Calculated properties

r2SCAN+rVV10 predicts that the 121Sb Mössbauer spectrum of Ba5SiSb2 (Pnma) has an isomeric shift of Sb referred to InSb of 1.18 mm/s, a quadrupole coupling eQV_zz at the Sb site of -1.94 mm/s, an EFG tensor eigenvalue V_zz for Sb of 4.42 ×10²¹ V/m² and a η of the EFG at Sb of 0.86. DFT-r2SCAN gives ordered Ba0.5Sr0.5Pt (P-6m2) (remark: metallic, and in good metals electrons carry most of the heat) a ratio of bulk modulus to shear modulus of 2.58, a longitudinal wave velocity of 3.15 km s⁻¹, a transverse sound velocity of 1.59 km s⁻¹, an average sound velocity of 1.79 km s⁻¹, a Debye temp. of 173 K and a minimum phonon thermal conductivity of 0.37 W/(m·K). DFT-r2SCAN gives KNbO3 (P4mm) (remark: signs depend on the cell's orientation) a SHG tensor component d33 of 15.6 pm/V and a SHG tensor component d31 of 8.04 pm/V. r2SCAN+rVV10 gives HfRuI6 (P-31m) an energy separation between the two highest valence bands of 0.00 eV. DFT-r2SCAN predicts that NaLaTc2O8 (I-4) has a basal-plane hole effective mass of 11 mₑ and a m_h* along c of 49 mₑ. DFT-r2SCAN gives CdGaAsS (R3m) a lattice contribution to the thermal conductivity at 300 K, maximized over direction (Boltzmann equation, r2SCAN functional) of 14.70 W/(m·K) and a κ_L(isotopically pure)/κ_L(natural) − 1 (r2SCAN, 300 K) of 3.4 %. DFT-r2SCAN predicts that ScNi2Ge3 (I4/mmm) has a Sc 3d electron count per atom (filled states) of 1.8, an occupied Sc 3d band centre relative to E_F of -2.09 eV, a Ni 3d electron count per atom (filled states) of 8.9, an occupied Ni 3d band centre relative to E_F of -2.38 eV, a Ge 4s electron count per atom (filled states) of 1.4 and an occupied Ge 4s band centre relative to E_F of -9.20 eV. DFT-r2SCAN gives Sc2Pt2In3Al (Cm) an absorption cross section per particle volume (C_abs/V) for a small sphere immersed in water, 400 to 700 nm of 16 μm²/μm³ and an absorption cross section per particle volume (C_abs/V) for a small sphere immersed in water, 700 to 1350 nm of 5.0 μm²/μm³. EAM (force field) gives ZrNiCu4 (F-43m) a longitudinal wave speed c_L in a polycrystal of 4.890 km s⁻¹, a polycrystalline transverse sound velocity of 2.494 km s⁻¹ and a Θ_D (elastic) of 356.2 K. r2SCAN+rVV10 predicts that the (001) surface of Mg3Cd3Te2Se4 (P-4m2) has a surface energy of 0.6 J/m². r2SCAN+U predicts that Gd2Mo2O7 (I4_1/a) has a mean-field estimate of the ordering temperature of 223 K and a paramagnetic Curie–Weiss temperature of 14 K. In experiments on Gd2Mo2O7 (pyrochlore, Fd-3m), the Curie-Weiss temperature is 66.3 K. DFT-HSE06 predicts that C6H11Cd2Cl5N2O3 (P-1) has a calculated E_g of 5.6 eV. DFT-r2SCAN gives SrScPt2 (P4/mmm) a worst-axis resistivity scaling figure of merit ρ_0 × λ of 12.0 ×10⁻¹⁶ Ω m². DFT-r2SCAN predicts that GdYSe2F2 (P4mm) has a V/N of 18 Å^3/atom. r2SCAN with HSE06 band edges gives a holmium-for-lanthanum substitution (Ho_{La}) in LaGaOS2 (Pbcm) (Δμ at the growth limit of lowest defect ΔH_f) a formation energy (charge 0, Fermi level at VBM) of 1.11 eV. r2SCAN + SOC gives holes in NaBa4Bi3O12 (Im-3m) (remark: The undoped crystal's own electrons and holes change the coefficient by 10 μV/K or more up to 10¹⁸ per cm³ at 900 K, and the second set's often at heavier doping and lower temperature too. Those values hang on the gap, and on giving electrons and holes the same relaxation time. r2SCAN usually makes a gap too narrow. HSE06 gives these bands a gap of 2.13 eV) a thermoelectric power at 900 K and a carrier density of 1e+18 cm⁻³ of 484 μV/K, a thermoelectric power at 900 K and a carrier density of 1e+19 cm⁻³ of 640 μV/K, a thermoelectric power at 900 K and a carrier density of 1e+20 cm⁻³ of 446 μV/K and a thermoelectric power at 900 K and a carrier density of 1e+21 cm⁻³ of 248 μV/K. DFT-HSE06 predicts that BaMn2P2 (I4/mmm) has an electronic contribution to the dielectric constant of 9.82, an index of refraction of 3.13, a refractive index anisotropy (Δn) of 0.196, an electronic zero-frequency reflectivity R(0) of 0.266 and an electronic part of the polarisability (α_el) of 19.0 Å³ per formula unit. DFT-r2SCAN gives the 121Sb Mössbauer spectrum of Ni5PdSbTe2 (I4mm) an isomeric shift of Sb referred to InSb of 3.29 mm/s, a quadrupole coupling eQV_zz at the Sb site of 1.64 mm/s, an EFG tensor eigenvalue V_zz for Sb of -3.75 ×10²¹ V/m² and a η of the EFG at Sb of 0.00. DFT-r2SCAN gives Co5Ge3 (Cmcm) a maximum local spin magnetic moment μ_spin within a sphere of 1.44 μB and a ΔE (lowest non-altermagnetic order minus lowest altermagnetic order) of -70 meV per magnetic atom. DFT-r2SCAN predicts that Ca2AgAu (Amm2) has an absorption cross section per particle volume (C_abs/V) for a small sphere immersed in water, 400 to 700 nm of 37 μm²/μm³ and an absorption cross section per particle volume (C_abs/V) for a small sphere immersed in water, 700 to 1350 nm of 6.7 μm²/μm³. r2SCAN+U predicts that Co2Ti3P6TeO24 (R3) has a Co 3d electron count per atom (filled states) of 7.2, an occupied Co 3d band center relative to the valence band maximum of -4.11 eV, a Ti 3d electron count per atom (filled states) of 2.0, an occupied Ti 3d band center relative to the valence band maximum of -4.82 eV, a P 3p electron count per atom (filled states) of 1.0 and an occupied P 3p band center relative to the valence band maximum of -7.55 eV. DFT-r2SCAN gives a self-trapped hole in HfGeO4 (I4_1/a) an energy gain upon self-trapping of 0.50 eV, an energy level above the valence band maximum of 1.56 eV, a lattice deformation energy of 1.06 eV and a hopping activation energy E_a of 0.09 eV. r2SCAN+U+rVV10 gives KMnIn2Cl5 (Cmc21) an In 5p electron count per atom (filled states) of 0.8, a Cl 3p electron count per atom (filled states) of 5.6 and an occupied Cl 3p band center relative to the valence band maximum of -2.96 eV. r2SCAN + SOC predicts that electrons in CaBiSbO6 (P-31c) has a thermoelectric power at 900 K and a carrier density of 1e+18 cm⁻³ of -547 μV/K, a thermoelectric power at 900 K and a carrier density of 1e+19 cm⁻³ of -351 μV/K and a thermoelectric power at 900 K and a carrier density of 1e+20 cm⁻³ of -169 μV/K. r2SCAN+rVV10 gives Ba6As2PCl3 (C2/m) a ΔH_f of -2.0 eV atom⁻¹. r2SCAN+U gives LuNiF6 (C2/m) an E above hull of 70 meV atom⁻¹ and a calculated density of 4.99 g/cm³. DFT-HSE06 predicts that CsSr2IO6 (R3) has a calculated E_g of 4.3 eV. DFT-r2SCAN predicts that La4YMg5 (P4/mmm) has a worst-axis resistivity scaling figure of merit ρ_0 × λ of 35.2 ×10⁻¹⁶ Ω m² and a spin polarization P of the electric current of 1 %. DFT-r2SCAN gives LaNiSn3 (I4mm) a Sn 5s electron count per atom (filled states) of 1.5, an occupied Sn 5s band centre relative to E_F of -7.61 eV, a Sn 5p electron count per atom (filled states) of 2.6 and an occupied Sn 5p band centre relative to E_F of -3.31 eV. DFT-HSE06 gives Ag5SbS6 (C2/m) a calculated E_g (with SOC) of 0.00 eV. DFT-r2SCAN predicts that MgTi2FeIr2Al2 (P-4m2) has a PDOS(E_F) of titanium 3d orbitals per eV per atom of Ti of 0.50, a PDOS(E_F) of iron 3d orbitals per eV per atom of Fe of 1.38, a PDOS(E_F) of iridium 5d orbitals per eV per atom of Ir of 0.29 and a PDOS(E_F) of aluminum 3p orbitals per eV per atom of Al of 0.23. r2SCAN with HSE06 band edges predicts that an oxygen vacancy defect (Vac_{O}) in SrLa2PtO5 (P4/mbm) (2b lattice site, (x, y, z) = (0, 0, 0.5), growth limit where this defect forms most easily) (remark: further charges may be stable; The perfect crystal gains by a distortion that a defect or a carrier set off in another calculation, so it is probably unstable at 0 K, and these numbers are for the undistorted form) has a formation energy with the Fermi level at midgap of 2.11 eV.